First-principles data

- Zr2Pd2Ga3 (#12): r²SCAN absorption of a small sphere in water (400 to 700 nm) 14 μm²/μm³, absorption of a small sphere in water (700 to 1350 nm) 4.1 μm²/μm³
- HgCd2Se3 (Cc), Cd vacancy, site 4a at 0.0 0.25 0.5: HSE transition level above valence band (+2/0) 0.49 eV, transition level below conduction band (+2/0) 0.45 eV, transition level above valence band (0/-2) 0.56 eV, transition level below conduction band (0/-2) 0.38 eV
- TaPtSe5 (#63): MS-B86bl density of states within about 0.4 eV of the Fermi level 0.259 states/eV per atom
- Ca0.333Sr2.667SiO (#62), randomly substituted solid solution: HSE calculated band gap 0.67 eV
- AgH4WNS4 (I-4): MACE-MPA-0+D3(BJ) (machine-learned potential) (remark: without LO-TO splitting) highest zone-center phonon frequency 3221 cm⁻¹
- tetragonal perovskite barium metaplumbate: r²SCAN mean Bader basin volume (Ba) 23.2 Å³, mean Bader basin volume (Pb) 13.3 Å³, mean Bader basin volume (O) 14.1 Å³
- In5Al2P4As3 (#160): GGA-PBEsol bulk modulus 66 GPa
- AuIn5Te8 (#5): r²SCAN+rVV10 mean on site force constant (Au) 49 N/m, mean on site force constant (In) 110 N/m, mean on site force constant (Te) 98 N/m